[DFT-r2SCAN] CaMnZnP2 (calcium manganese zinc phosphide) (No. 10): mass density = 3.85 g/cm3, E_compound − E_competing phases = -5 meV/atom, E_coh = 3.63 eV/atom
[r2SCAN+rVV10] Si35B6.7O15.2N43.2 glass (remark: a learned potential made the glass): ρ = 2.794 g/cm3, Young's modulus = 189.823 GPa, mean coordination of the cations = 3.835, average bond length d_avg = 1.684 Å, formation energy per atom (E_form) = -1.425 eV/atom
[r2SCAN+rVV10] Hf27.9Zr6.8La3O39.3N23.1 glass (remark: a learned potential made the glass): ρ = 8.752 g/cm3, Young's modulus = 143.240 GPa, mean coordination of the cations = 6.027, average bond length d_avg = 2.166 Å, formation energy per atom (E_form) = -2.929 eV/atom
[DFT-r2SCAN] In3AlO6 (R-3): mass density = 6.57 g/cm3, E_compound − E_competing phases = 25 meV/atom, E_coh = 4.96 eV/atom
[r2SCAN+rVV10] Ca3MgO (calcium magnesium oxide) (No. 221): mass density = 2.21 g/cm3, E_compound − E_competing phases = 85 meV/atom, E_coh = 3.53 eV/atom, DOS at the Fermi level = 0.52 per eV per atom
[DFT-r2SCAN] Sm2O2Te (I4/mmm) (remark: 4f levels left out): mass density = 7.49 g/cm3
[DFT-r2SCAN] In2Al5N6As (No. 160): mass density = 4.691 g/cm3, mean NN distance = 1.943 Å, a-axis length = 3.306 Å, unit cell dimension c = 58.74 Å, average of the 4 shortest interatomic distances from the N site = 2.004 Å
[DFT-HSE06] RbCsPtC2 (rubidium cesium platinum carbide) (No. 156): mass density = 5.145 g/cm3, mean NN distance = 2.209 Å, a-axis length = 5.586 Å, unit cell dimension c = 5.224 Å, average of the 12 shortest interatomic distances from the Cs site = 3.622 Å